MnNiBi2O6 [R3] was studied in r²SCAN+U, where its NN Mn–O separation equals 1.91 Å, its NN Ni–O separation equals 2.02 Å and its NN Bi–O separation equals 2.32 Å. Within HSE06, In4Cu3AgTe8(1 0 2) [P1] (outermost layer 2 Te, subsurface AgCuIn2, from the bulk band edges) is found to have a surface ionisation energy of 5.21 eV. CsU2P3O12 [P2_1/c] was studied in HSE06, where its largest unsigned sphere-projected magnetic moment among uranium sites equals 1.68 Bohr magnetons. Neutral V_Ti (next to 4 S and 2 Se) in a sheet of Ti2Hf3S4Se6 (30-atom cell, from the pure elements) was studied in r2SCAN (remark: doubtful: the cell, or its vacuum, may be too small for this result), where its defect formation enthalpy ΔHf equals 6.29 eV. Within r2SCAN, Au2MgF8 [P2_1/c] is found to have a r.m.s. amplitude of vibration of magnesium parallel to the a axis at 298 K of 0.097 Å, a root-mean-square displacement of magnesium atoms along b at 298 K of 0.126 Å, a u_rms of Mg along c at 298 K of 0.100 Å, a r.m.s. amplitude of vibration of gold parallel to the a axis at 298 K of 0.101 Å, a root-mean-square displacement of gold atoms along b at 298 K of 0.112 Å and a u_rms of Au along c at 298 K of 0.100 Å. H_i in double perovskite ScCa2SbO6 (in the growth that favours it most) was studied in r²SCAN with HSE06 band edges, where its defect formation energy E^f for a mid-gap Fermi level equals 1.00 eV. Within r2SCAN, AlMnCrTi [F-43m] is found to have a Re(ε) at 633 nm of 7.9 and an absorptive part ε2 of the complex permittivity for 633 nm light of 26. V2CaO4(0 0 1) [C222_1] (outermost layer O, subsurface V, from the bulk band edges) was studied in r²SCAN+U, where its surface ionisation energy equals 4.34 eV. VMgAgO4 [I-4] was studied in r2SCAN, where its electric field gradient Vzz at V equals -1.07 ×10²¹ V/m², its (Vxx − Vyy)/Vzz at the V site equals 0.00, its absolute value of the nuclear quadrupole coupling constant of vanadium equals 1.34 MHz, its highest pure quadrupole resonance frequency of vanadium equals 0.288 MHz, its electric field gradient Vzz at O equals -2.49 ×10²¹ V/m² and its (Vxx − Vyy)/Vzz at the O site equals 0.66. NiCu3Br8 [C2/m] was studied in r²SCAN+U+rVV10, where its energy above the convex hull equals 16 meV atom⁻¹ and its ρ equals 5.06 g/cm³. Within r2SCAN, gamma-WO3 is found to have an energy above the convex hull of 0.0 meV atom⁻¹, a cohesive energy of 6.44 eV atom⁻¹, a ρ of 7.18 g/cm³ and a formation enthalpy with spin-orbit coupling of -2.298 eV atom⁻¹. When it is measured, the cohesive energy is 2439.8 kJ/mol (atomisation enthalpy at 298 K), the density is 7.16 g/cm³ and the formation enthalpy is -842.7 kJ/mol (monoclinic, 298 K). Within r2SCAN, Pt2Sr3O6 [C2/c] (at 600 K) is found to have an intragrain lattice thermal conductivity along a for a grain size of 100 nm of 2.5 W/(m·K), an intragranular κ_lat along the b axis (grain size 100 nm) of 1.4 W/(m·K) and a phonon thermal conductivity in the c direction inside one 100 nm grain of 2.4 W/(m·K). Nb2Cs3AsSe11 [Cc] was studied in r²SCAN+rVV10, where its DOS effective mass md* of the conduction band equals 3.3 m0, its effective DOS Nc (T = 300 K) equals 1.5e+20 cm^-3, its energy separation to the next conduction band equals 0.00 eV, its effective mass (holes) equals 3.5 m0, its m*_DOS,h equals 3.8 m0 and its effective density of states in the valence band at 300 K equals 1.9e+20 cm^-3. TiMg2SiN4 [Pmn2_1] was studied in r2SCAN, where its phonon free energy Fph(50 K) equals 88 meV atom⁻¹, its phonon free energy Fph(100 K) equals 88 meV atom⁻¹, its phonon free energy Fph(200 K) equals 83 meV atom⁻¹, its phonon free energy Fph(298 K) equals 73 meV atom⁻¹, its phonon free energy Fph(600 K) equals 11 meV atom⁻¹ and its phonon free energy Fph(1000 K) equals -124 meV atom⁻¹. Ag2HgSnTeSe3 [Cm] was studied in r2SCAN, where its volume equals 29.5 A^3/atom. Within HSE06+SOC, CB electrons in Ca4Sb2S [I-42d] is found to have a Seebeck coefficient S at T = 600 K and doping concentration 1e+18 cm⁻³ of -656 μV/K, a Seebeck coefficient S at T = 600 K and doping concentration 1e+19 cm⁻³ of -460 μV/K, a Seebeck coefficient S at T = 600 K and doping concentration 1e+20 cm⁻³ of -278 μV/K and a Seebeck coefficient S at T = 600 K and doping concentration 1e+21 cm⁻³ of -142 μV/K. Sn4Co2Mg [R-3m] was studied in r2SCAN, where its stiffness matrix element C11 equals 147 GPa, its stiffness matrix element C12 equals 56.7 GPa, its stiffness matrix element C13 equals 53.4 GPa, its stiffness matrix element C33 equals 130 GPa, its stiffness matrix element C44 equals 47.1 GPa and its stiffness matrix element C14 equals -10.1 GPa. ZrSiSe [P4/nmm] was studied in r²SCAN+SOC (remark: The undoped crystal's own electrons and holes change the coefficient by 10 μV/K or more up to 10²⁰ per cm³ at 300 K, up to 10²⁰ at 600 K and up to 10²¹ at 900 K, and the second set's often at heavier doping and lower temperature too. Those values hang on the overlap, and on giving electrons and holes the same relaxation time. r2SCAN can close a real gap. HSE06 gives these bands no gap), where its intrinsic Seebeck coefficient at 900 K with DOS scattering equals 23 μV/K. Within HSE06, GeCu2O4 [C2/c] (-1.2% uniaxial strain along [100]) is found to have a calculated bandgap energy of 3.17 eV. Within r2SCAN, Sr3Ba3O2Se4 [C2] is found to have a ⟨dNN⟩ (O site, 6-fold coordination) of 2.907 Å. Within SevenNet-l3i5 (machine-learned potential), ThLi2Rb2O4 [C2/m] is found to have a volume of 17.6 A^3/atom. Within PBE0, NaCl-type AgF is found to have a calculated bandgap energy of 2.21 eV. Measurements on it find a band gap of 2.8 eV. Within HSE06, RhWV2 [P4/mmm] (remark: doubtful: it includes the strain energy of another functional's geometry) is found to have a formation energy from the elements of -0.25 eV atom⁻¹. Within r²SCAN+rVV10, a film of tantalum triselenide (10-2) (P2_1/m) on LaCuO2(01-12) (R-3m) is found to have a shortest interatomic distance across the interface of 3.05 Å and an interfacial dipole shift of 1.10 eV. Ga2Se2S [I4_1md] was studied in r²SCAN+rVV10, where its effective mass of holes in the a–b plane equals 0.45 m0 and its mh* (∥ c) equals 3.4 m0. Within r2SCAN, CrVMoTaC2 [P4mm] (-1% uniaxial strain along [110]) is found to have a unit-cell parameter a of 3.088 Å, a lattice parameter c of 7.153 Å, a ρ of 9.831 g/cm³, a mean NN distance of 2.028 Å, a minimum first-shell distance around Ta of 2.156 Å and a longest Ta–X distance (X = first-shell neighbor) of 2.196 Å. Pd2Mn [C2/m] was studied in PBEsol+DMFT, where its maximum long-time d-shell magnetic moment in the paramagnetic phase equals 4.084 Bohr magnetons and its largest instantaneous d-shell moment m_inst equals 4.162 Bohr magnetons. Within r²SCAN+rVV10 with HSE06 band edges, Cr_Al in Al2TeSe2 [I4_1md] is found to have a zero-phonon energy for electron capture at a centre of charge 0 of 1.92 eV, a Franck–Condon shift for electron capture at charge 0 of 0.35 eV, a mean phonon energy Eph for capture of an electron by the 0 charge state of 30 meV, a S (Huang–Rhys, lower bound) for e⁻ capture at q = 0 of 11.8, a classical energy barrier to non-radiative electron capture by the defect in charge state 0 of 1.75 eV and a photoluminescence peak energy for radiative recombination of a conduction-band electron with the defect in charge state 0 of 1.57 eV. Within AMSET without the carriers' screening of phonons (r²SCAN's bands fitted to HSE06's, with spin-orbit coupling), Al2CaSb2O7 [R-3] (temperature: 900, bands: hse06, carriers: electrons, doping: 19) is found to have an n-type carrier mobility at 900 K computed with AMSET of 2 cm²/Vs, an AMSET electron mobility along the second-best axis at 900 K of 4 cm²/Vs, a ratio of POP to total scattering rate for electrons in the pristine crystal at T = 900 K of 96 %, a 1/τ_POP (electrons, pure crystal, 900 K) of 718.7 per ps, an electron mobility at n = 10¹⁹ cm⁻³ and 900 K (AMSET) of 2 cm²/Vs and an electrical conductivity at an electron concentration of 10¹⁹ cm⁻³ and 900 K (AMSET) of 4 S/cm. AgCuTi4 [P4/mmm] was studied in r2SCAN, where its stiffness matrix element C11 equals 209 GPa, its stiffness matrix element C12 equals 57.3 GPa, its stiffness matrix element C13 equals 113 GPa, its stiffness matrix element C33 equals 161 GPa, its stiffness matrix element C44 equals 85.7 GPa and its stiffness matrix element C66 equals 34.8 GPa. Within r²SCAN+DMFT at 600 K with a fixed double counting, paramagnetic, Al2CoMn [P4/mmm] is found to have a paramagnetic DMFT band gap of 0.0 eV, a maximum instantaneous local moment along a single axis (DMFT) of 2.66 Bohr magnetons and a local magnetic moment at long times in dynamical mean-field theory of 2.10 Bohr magnetons. FeSn2 [Fddd] was studied in r2SCAN, where its incompressibility equals 77 GPa.